Compound	Symmetry	Functional	Remark	Result
TiZrW2N4	No. 38	r2SCAN	doubtful	phonon-limited resistivity at 300 K 41.0 μΩ cm
Heusler Co2HfSn	Fm-3m	r²SCAN, with independent particles	-	film's extinction coefficient k at 365 nm 2.84; film's refractive index n at 365 nm 3.95
C28H40Cl4N2Nb	No. 1	r²SCAN+rVV10	-	other spins edge below the valence band top 0.74 eV; other spins edge above the conduction band bottom 0.37 eV
YRu3Te3O18	No. 155	r2SCAN	-	energy of formation -1.23 eV/atom